First-principles data

| Compound | Space group | Theory | Remark | Result |
|---|---|---|---|---|
| Na2TlPmI6 | #146 | r²SCAN+rVV10 | - | unit-cell volume (hexagonal axes) 1226 Å³; number of atoms in the cell 30; volume per atom 40.87 Å³ |
| In2Ga2AlP5 | I-4m2 | r²SCAN | - | unit-cell volume (20 atoms) 446.9 Å³ |
| Ga4Bi3Sb | #215 | GGA-PBEsol | - | unit-cell volume 247.2 Å³; number of atoms in the cell 8; volume per atom 30.90 Å³ |
| Hf4AlC2Te | #187 | r²SCAN | - | unit-cell volume (8 atoms) 136.4 Å³; volume per atom 17.05 Å³ |
| ZrSe2 | #164 | GFN1-xTB (tight binding) | doubtful: it relaxed to a cell whose proportions differ from the given one's by over 8% | unit-cell volume 73.38 Å³; number of atoms in the cell 3; volume per atom 24.46 Å³ |
| Sc4MnPb | #216 | GGA-PBE | - | unit-cell volume (Z = 16) 2172 Å³ |
| Zr3SSe3Te2 | #156 | rVV10 | - | unit-cell volume 245.9 Å³; number of atoms in the cell 9 |
| MgLiCuSnSe4 | I-4 | PBEsol+D3(BJ) | - | unit-cell volume (16 atoms) 373.9 Å³ |
| Rh2CuTi3 | Cmmm | PET-OMat-S (machine-learned potential) | - | unit-cell volume (12 atoms) 177.9 Å³; volume per atom 14.83 Å³ |
| Sn4CdS3Se2 | #107 | vdW-DF-cx | - | unit-cell volume 495.5 Å³; number of atoms in the cell 20 |
| ZnGa2S4 | #111 | r²SCAN | - | unit-cell volume 145.0 Å³; number of formula units Z 1; volume per atom 20.71 Å³ |
| Na2Li2Ru7Ga2Al6 | #63 | r²SCAN+rVV10 | - | unit-cell volume (Z = 8) 2476 Å³ |
| β-HfB2O5 | - | r²SCAN+rVV10 | - | unit-cell volume (32 atoms) 269.8 Å³ |
| ordered Ge0.2Si0.8 | #119 | GGA-PBEsol | - | unit-cell volume 410.3 Å³; number of atoms in the cell 20; volume per atom 20.51 Å³ |
| Mg2LaPt | #63 | PET-MAD-S 1.6 (machine-learned potential) | - | unit-cell volume 373.4 Å³; number of formula units Z 4 |
| InAl2P2As | #119 | PET-OMAD-S (machine-learned potential) | - | unit-cell volume 273.6 Å³; number of atoms in the cell 12; volume per atom 22.80 Å³ |